Computed values

We ran r²SCAN+rVV10 on monoclinic Ta2TeSe2 (C2/m, no. 12) and found that its density of states at the Fermi level is 0.39 per eV per atom.
When tetragonal Co2Zn (I4/mmm, no. 139) is calculated with r2SCAN, the average QTAIM charge of Co is -0.05 e and the average QTAIM charge of Zn is 0.10 e.
When orthorhombic MnFeGaO4 (Imma, no. 74) is calculated with r²SCAN+U, the E_hull is 8 meV per atom and the crystallographic density D_x is 5.30 g/cm^3.
We ran r2SCAN on Sc2Mg2Zn (I4/mmm) and found that its unscreened free-electron (Drude) plasma energy is 3.15 eV, its minimum unscreened plasma energy over polarizations is 2.73 eV, its lowest plasmon energy is 12.53 eV, its −ε′/ε″ (633 nm) is 0.53, its solar-weighted absorptance of an optically thick sample is 37 % and its luminous transmittance of a 10 nm thick film is 29 %.
We ran r2SCAN on the (211) surface of pyrochlore Y2Hf2O7 (Fd-3m) and found that its surface energy γ is 1.8 J/m2.
We ran HSEsol on monoclinic CdAl4As2P2S (Pm, no. 6) ((001) in-plane biaxial strain of -1.5%) and found that its calculated E_g is 1.9 eV.
We ran r2SCAN on tetragonal Rb4Ca3H10 (I4/mmm, no. 139) and found that its average on-site force constant of Rb is 25 N/m, its average on-site force constant of Ca is 103 N/m and its average on-site force constant of H is 36 N/m.
When SrC2-II is calculated with HSE06, the optical permittivity ε_opt is 3.28, the refractive index (RI) is 1.81, the optical anisotropy Δn is 0.082, the sub-bandgap reflectance is 0.083 and the electronic polarizability α_e is 5.95 Å³ per formula unit.
When 45.6B2O3-30.4MgO-14.4Al2O3-9.6SiO2 glass (mol%) is calculated with r²SCAN with HSE06's shift (remark: a learned potential made the glass), the calculated Tauc bandgap E_g is 7.026 eV and the refractive index at 633 nm is 1.553.
When tetragonal MgTiPt2 (P4/mmm, no. 123) is calculated with r2SCAN, the D(E_F) with spin-orbit interaction is 0.36 per eV per atom and the cohesive energy per atom with spin-orbit coupling (SOC) is 5.11 eV atom⁻¹.
When B on Si's site next to F on O's site in HfSiO4 (I41/amd) is calculated with r2SCAN, the (+/0) defect level above the top of the valence band is -0.14 eV and the (0/2-) defect level above the top of the valence band is 5.64 eV.
We ran r2SCAN on hexagonal La3CoAl3Si2 (P-62m, no. 189) and found that its elastic constant C11 is 107 GPa, its elastic constant C12 is 48.1 GPa, its elastic constant C13 is 57.7 GPa, its elastic constant C33 is 149 GPa and its elastic constant C44 is 77.9 GPa.